Simulation summary

We ran HSE06 on Cs$_3$Mo$_2$O$_7$Br in #194 and found that its calculated smallest direct gap is 4.18 eV and its calculated E$_g$ (with SOC) is 4.05 eV.